Simulation summary

Task: estimate the WC result for Hg4ZnSe2Te3 (R3m, #160).
Answer: cell volume (hexagonal axes) 957.6 Å³ and number of formula units Z 3

Q: What does r2SCAN give for TiV2Mn2Co (P-3m1, #164)?
A: The cell volume is 73.32 Å³, the number of formula units Z is 1 and the volume per atom is 12.22 Å³.

Task: estimate the r2SCAN result for K6H3ClF2 (C2/m, #12).
Answer: cell volume (Z = 2) 548.6 Å³

Task: estimate the MACE-MPA-0 (machine-learned potential) result for BaCoTe2O8 (C2/m, #12).
Answer: cell volume (Z = 2) 416.5 Å³ and volume per atom 17.35 Å³

Task: estimate the PBEsol result for Sc3FeS6 (R-3, #148).
Answer: cell volume (hexagonal axes, Z = 6) 1137 Å³

Task: estimate the PET-OMAD-S+D3(BJ) (machine-learned potential) result for Cs2SiP2 (Ibam, #72).
Answer: cell volume (Z = 4) 595.3 Å³

Task: estimate the HSE06 result for Mn3Co4Ru2Bi3 (Imm2, #44).
Answer: cell volume 381.7 Å³ and number of atoms in the cell 24

Task: estimate the r²SCAN+rVV10 result for RbSrPSe2S2 (Pnma, #62).
Answer: cell volume (28 atoms) 775.9 Å³ and volume per atom 27.71 Å³

Task: estimate the HSE06 result for olivine-type Mg2SiSe4.
Answer: cell volume 656.6 Å³, number of atoms in the cell 28 and volume per atom 23.45 Å³

Q: What does r2SCAN give for LaIrAl6 (P4/mmm)?
A: The cell volume is 155.1 Å³, the number of formula units Z is 1 and the volume per atom is 19.39 Å³.

Q: What does LDA give for MnCo (Pm-3m, #221)?
A: The cell volume is 21.52 Å³ and the number of formula units Z is 1.

Q: What does PET-MAD-S 1.6 (machine-learned potential) give for CaO2 (Pna21)?
A: The cell volume is 149.4 Å³, the number of formula units Z is 4 and the volume per atom is 12.45 Å³.

Task: estimate the MACE-MPA-0 (machine-learned potential) result for Mg6SnO8 (Fm-3m).
Answer: cell volume 651.8 Å³ and number of atoms in the cell 60

Task: estimate the r²SCAN0 result for Lu2CdO4 (Fd-3m, #227).
Answer: cell volume 812.6 Å³ and number of formula units Z 8

Q: What does rev-vdW-DF2 give for Ga2TeS2 (I41md, #109)?
A: The cell volume is 514.6 Å³ and the number of atoms in the cell is 20.

Q: What does RPBE give for Ba2LaNbO6 (Fm-3m, #225)?
A: The cell volume is 688.0 Å³, the number of formula units Z is 4 and the volume per atom is 17.20 Å³.

Task: estimate the r2SCAN result for oldhamite (CaS).
Answer: cell volume 184.8 Å³ and number of atoms in the cell 8

Task: estimate the r²SCAN+D3(BJ) result for Ag2TeI6 (P-31m).
Answer: cell volume 326.2 Å³ and number of formula units Z 1

Q: What does PBEsol give for CaAuCu (Imm2, #44)?
A: The cell volume is 235.9 Å³ and the number of formula units Z is 4.

Q: What does LDA give for Ba2LaTaO6 (R-3, #148)?
A: The cell volume (hexagonal axes, 30 atoms) is 464.9 Å³.

Q: What does r2SCAN give for Hf2Fe3As2 (R3m)?
A: The cell volume (hexagonal axes, 21 atoms) is 298.6 Å³ and the volume per atom is 14.22 Å³.

Q: What does r2SCAN give for NaRhPb2 (Cmcm, #63)?
A: The cell volume is 379.8 Å³ and the number of atoms in the cell is 16.

Q: What does r²SCAN+D3(BJ) give for SOBr2 (P21/m, #11)?
A: The cell volume is 214.6 Å³ and the number of formula units Z is 2.

Q: What does SevenNet-l3i5 (machine-learned potential) give for HfCoNiSi2 (I-4m2, #119)?
A: The cell volume is 135.0 Å³ and the number of atoms in the cell is 10.

Q: What does r2SCAN give for Hf15Ti47TaSi (Pm, #6)?
A: The cell volume is 1178 Å³ and the number of atoms in the cell is 64.

Q: What does r2SCAN give for GaYSb2 (P3m1, #156)?
A: The cell volume is 140.9 Å³, the number of formula units Z is 1 and the volume per atom is 35.23 Å³.

Task: estimate the r2SCAN result for NaGaH4 (Cmcm, #63).
Answer: cell volume (24 atoms) 311.8 Å³

Q: What does PET-OMat-S (machine-learned potential) give for FeBi2HfO6 (P21/c, #14)?
A: The cell volume (Z = 2) is 269.4 Å³.

Task: estimate the MS0 result for Ga5N3O3 (Pmm2, #25).
Answer: cell volume (Z = 1) 135.4 Å³

Q: What does rVV10 give for CoFI (P21/m)?
A: The cell volume (Z = 2) is 123.8 Å³.

Q: What does r²SCAN+SOC give for In2BiTe (P4/mmm, #123)?
A: The cell volume is 122.8 Å³, the number of formula units Z is 1 and the volume per atom is 30.71 Å³.

Task: estimate the r2SCAN result for Ti4Ni4Ge7 (I4/mmm, #139).
Answer: cell volume 838.2 Å³, number of atoms in the cell 60 and volume per atom 13.97 Å³